Crystal, Symmetry, Method, Result
Co5AgCu2, "Pm, No. 6", DFT (PBE), unit cell volume (Z = 1) 96.54 Å³; volume per atom 12.07 Å³
Ti6NiAs2, "P-62m, No. 189", PET-OMat-S (machine-learned potential), unit cell volume (Z = 1) 141.9 Å³; volume per atom 15.76 Å³
TaMo3N4, "P-3m1, No. 164", PET-OMAD-S (machine-learned potential), unit cell volume 80.00 Å³; number of atoms in the cell 8
2H-gallium monophosphide, -, SevenNet-0 (machine-learned potential), unit cell volume 83.49 Å³; number of atoms in the cell 4; volume per atom 20.87 Å³
ordered Ba0.5Sr0.5CdSi0.75Ge0.25, "I4mm, No. 107", hybrid DFT (HSE06), unit cell volume 658.1 Å³; number of atoms in the cell 24; volume per atom 27.42 Å³
BiRhTe, Pca21, r²SCAN+rVV10, unit cell volume 279.5 Å³; number of formula units Z 4
Na2LiTlF6, Fm-3m, PET-OMAD-S (machine-learned potential), unit cell volume 555.3 Å³; number of formula units Z 4; volume per atom 13.88 Å³
CuAl3P2Te2, "P-4m2, No. 115", PET-OMat-S+D3(BJ) (machine-learned potential), unit cell volume (Z = 1) 185.9 Å³
MgZn3O4, Pm-3m, DFT (r2SCAN), unit cell volume 76.98 Å³; number of atoms in the cell 8; volume per atom 9.622 Å³
CaCu3Zn2, "Amm2, No. 38", DFT (r2SCAN), unit cell volume 187.3 Å³; number of atoms in the cell 12; volume per atom 15.61 Å³
Na2PbSnCl6, "R3, No. 146", PET-MAD-S 1.6 (machine-learned potential), "unit cell volume (hexagonal axes, Z = 3) 860.6 Å³"
Ge2SeTe, "P4/mmm, No. 123", MACE-MPA-0 (machine-learned potential), unit cell volume 99.50 Å³; number of formula units Z 1
half-Heusler ErNiSb, F-43m, N12, unit cell volume 247.6 Å³; number of formula units Z 4
HfSn3O8, "Cmmm, No. 65", optB86b-vdW, unit cell volume (Z = 2) 264.1 Å³; volume per atom 11.01 Å³
InBiO4, "Cmcm, No. 63", BEEF-vdW, unit cell volume (24 atoms) 389.1 Å³; volume per atom 16.21 Å³
ordered CdS0.2Se0.4Te0.4, "Cm, No. 8", PET-MAD-S 1.6 (machine-learned potential), unit cell volume 609.6 Å³; number of atoms in the cell 20